crystal	space group	system	method	remark	calculated bandgap [eV]	observed
SnB$_{2}$O$_{4}$	Ama2	-	HSE06	-	4.64	-
TeSe	P2$_{1}$2$_{1}$2$_{1}$	-	HSE12s	-	0.00	Se0.5Te0.5 (alloy, P3121): optical gap = 0.75 eV (approximate, nominal composition, optical absorption)
ordered Ge$_{0.25}$Si$_{0.75}$	P3m1	-	HSE06	-	0.92	-
Mo3Al4	I4/mmm	-	HSE06	-	0.00	-
Sr$_{3}$NiO$_{4}$	Pm$\bar{3}$m	-	LC-ωPBE	not the ground state	7.40	-
RbBr2F	P4/mmm	-	r²SCAN+rVV10	-	1.79	-
ScY$_{3}$Ga$_{2}$N$_{6}$	P3m1	using the ScIn$_{3}$Ga$_{2}$N$_{6}$ cell parameters	TASK	-	2.42	-
Tl$_{3}$S$_{2}$	Pm	-	r²SCAN+rVV10	-	0.22	-